Simulation summary

compound & space group & method & conventional cell volume [Å³] & number of atoms in the cell \\
\hline
ordered Al$_{0.25}$Ga$_{0.75}$N & P1, triclinic & GFN1-xTB (tight binding) & 102.4 & 8 \\